DFT results

Task: estimate the r2SCAN+rVV10 result for tetragonal lead titanate (210) deposited on cubic aluminum antimonide (110).
Answer: smallest cross-interface atomic separation 1.76 Å

Task: estimate the r2SCAN+rVV10 result for Pm-3m SrHg(110) on Pnma Sn2S3(101).
Answer: smallest cross-interface atomic separation 2.77 Å and interface dipole -1.40 eV